cesium dichloroiodide (R-3m, #166), temperature: 300, bands: hse06, carriers: holes, doping: 19
functional: AMSET (r2SCAN's bands fitted to HSE06's, with spin-orbit coupling)
Fröhlich scattering fraction for holes in the impurity-free crystal at room temperature: 90 %
polar optical phonon scattering rate of holes in the pure crystal at room temperature: 564.5 per ps
electrical conductivity σ computed with AMSET for 10¹⁹ cm⁻³ hole doping at room temperature: 4 S/cm
AMSET-predicted Seebeck coefficient α at nh = 10¹⁹ cm⁻³ and T = 300 K: 444 uV/K

Ga2Al4O9 (P-3c1, #165), temperature: 300, carriers: holes, doping: 19
functional: DFT (r2SCAN)
Fröhlich scattering fraction for holes in the impurity-free crystal at room temperature: 93 %
polar optical phonon scattering rate of holes in the pure crystal at room temperature: 28.0 per ps
hole drift mobility μ computed using AMSET at a carrier density of 10¹⁹ cm⁻³ and 300 K: 9 cm² V⁻¹ s⁻¹
electrical conductivity σ computed with AMSET for 10¹⁹ cm⁻³ hole doping at room temperature: 15 S/cm
DP constant for holes: 1.5 eV